Simulation summary

B12 Mg1 Si2 in Pnma, Ge substituting for Si, 4c position, (x, y, z) = (0.42, 0.25, 0.1), growth chemical potentials minimizing the defect's E$_{form}$
functional: r²SCAN with HSE06 band edges
formation energy with the Fermi level at midgap: 0.03 eV

Co1 Ge2 in C2/m
functional: r²SCAN
formation energy: 0.0 eV per atom